| Compound | Space group | Method | Result |
|---|---|---|---|
| NaLiB₄O₇ | No. 43 | r2SCAN | Na-site V_zz 1.03 ×10²¹ V/m²; electric field gradient asymmetry η at the sodium nucleus 0.97; magnitude of the Na quadrupole coupling constant 2.60 MHz; highest-frequency Na NQR line 1.49 MHz; Li-site V_zz 0.054 ×10²¹ V/m²; electric field gradient asymmetry η at the lithium nucleus 0.80 |
| MgRuP | No. 62 | r2SCAN | Mg-site V_zz -1.08 ×10²¹ V/m²; electric field gradient asymmetry η at the magnesium nucleus 0.10; magnitude of the Mg quadrupole coupling constant 5.18 MHz; highest-frequency Mg NQR line 1.55 MHz; Ru-site V_zz -2.73 ×10²¹ V/m²; electric field gradient asymmetry η at the ruthenium nucleus 0.62 |
| Ba₃LaRhO₆ | No. 167 | r2SCAN | Ba-site V_zz -12.3 ×10²¹ V/m²; electric field gradient asymmetry η at the barium nucleus 0.98; magnitude of the Ba quadrupole coupling constant 70.3 MHz; highest-frequency Ba NQR line 40.4 MHz; La-site V_zz -39.5 ×10²¹ V/m²; electric field gradient asymmetry η at the lanthanum nucleus 0.00 |
| Pb₃OSeS | No. 11 | r2SCAN+rVV10 | S-site V_zz 3.01 ×10²¹ V/m²; electric field gradient asymmetry η at the sulfur nucleus 0.10; magnitude of the S quadrupole coupling constant 5.06 MHz; highest-frequency S NQR line 2.53 MHz |
| Ca₂Ni₃GaAs₄ | No. 115 | r2SCAN | Ca-site V_zz 0.73 ×10²¹ V/m²; electric field gradient asymmetry η at the calcium nucleus 0.63; magnitude of the Ca quadrupole coupling constant 0.722 MHz; highest-frequency Ca NQR line 0.148 MHz; Ga-site V_zz -2.57 ×10²¹ V/m²; electric field gradient asymmetry η at the gallium nucleus 0.00 |
| HfTiAg₂ | No. 99 | r2SCAN | Hf-site V_zz 12.5 ×10²¹ V/m²; electric field gradient asymmetry η at the hafnium nucleus 0.00; magnitude of the Hf quadrupole coupling constant 1018 MHz; highest-frequency Hf NQR line 218 MHz; Ti-site V_zz 2.48 ×10²¹ V/m²; electric field gradient asymmetry η at the titanium nucleus 0.00 |
| Ra₂Cu₂AmNbO₈ | No. 123 | r2SCAN+U | Nb-site V_zz -8.23 ×10²¹ V/m²; electric field gradient asymmetry η at the niobium nucleus 0.00; magnitude of the Nb quadrupole coupling constant 63.6 MHz; highest-frequency Nb NQR line 10.6 MHz |
| YAgSnS₃ | No. 12 | r2SCAN | Ag-site V_zz -5.92 ×10²¹ V/m²; electric field gradient asymmetry η at the silver nucleus 0.21; Y-site V_zz 1.07 ×10²¹ V/m²; electric field gradient asymmetry η at the yttrium nucleus 0.27; Sn-site V_zz 6.59 ×10²¹ V/m²; electric field gradient asymmetry η at the tin nucleus 0.32 |
| Th6Mn23-type Y₆Fe₂₃ | - | r2SCAN | Y-site V_zz 7.93 ×10²¹ V/m²; electric field gradient asymmetry η at the yttrium nucleus 0.00 |
| PtZnGa2 | Cmcm | r2SCAN | Zn-site V_zz -8.63 ×10²¹ V/m²; electric field gradient asymmetry η at the zinc nucleus 0.72; magnitude of the Zn quadrupole coupling constant 25.5 MHz; highest-frequency Zn NQR line 7.05 MHz; Ga-site V_zz -3.63 ×10²¹ V/m²; electric field gradient asymmetry η at the gallium nucleus 0.40 |
| Rb₃TaPoSe₃ | No. 160 | r2SCAN+rVV10 | Rb-site V_zz -4.54 ×10²¹ V/m²; electric field gradient asymmetry η at the rubidium nucleus 0.24; magnitude of the Rb quadrupole coupling constant 14.6 MHz; highest-frequency Rb NQR line 7.39 MHz; Ta-site V_zz 7.62 ×10²¹ V/m²; electric field gradient asymmetry η at the tantalum nucleus 0.00 |
| ScZrNS | No. 160 | r2SCAN | Sc-site V_zz 0.65 ×10²¹ V/m²; electric field gradient asymmetry η at the scandium nucleus 0.00; magnitude of the Sc quadrupole coupling constant 3.45 MHz; highest-frequency Sc NQR line 0.739 MHz; Zr-site V_zz 1.10 ×10²¹ V/m²; electric field gradient asymmetry η at the zirconium nucleus 0.00 |
| Nb₅W₄ | No. 139 | r2SCAN | W-site V_zz 4.69 ×10²¹ V/m²; electric field gradient asymmetry η at the tungsten nucleus 0.81 |
| Pd₆As₂Se | No. 12 | r2SCAN | As-site V_zz 3.28 ×10²¹ V/m²; electric field gradient asymmetry η at the arsenic nucleus 0.31; magnitude of the As quadrupole coupling constant 24.6 MHz; highest-frequency As NQR line 12.5 MHz; Se-site V_zz -21.6 ×10²¹ V/m²; electric field gradient asymmetry η at the selenium nucleus 0.22 |
| BaIn₂Sb₂ | No. 166 | r2SCAN+rVV10 | Ba-site V_zz 1.28 ×10²¹ V/m²; electric field gradient asymmetry η at the barium nucleus 0.00; magnitude of the Ba quadrupole coupling constant 7.32 MHz; highest-frequency Ba NQR line 3.66 MHz; In-site V_zz -8.84 ×10²¹ V/m²; electric field gradient asymmetry η at the indium nucleus 0.00 |
| CrCo2ZnC | P4/mmm | r2SCAN | C-site V_zz -0.67 ×10²¹ V/m²; electric field gradient asymmetry η at the carbon nucleus 0.00 |